Computed values

Calculations on a thin (10$\bar{1}$0)-oriented layer of MgSr$_5$ (t$_{film}$ ≈ 12 Å, surface ∥ parent {11-20}_hex, Ba replacing the outermost Sr) with DFT (LDA) yield a work function of 0.89 eV.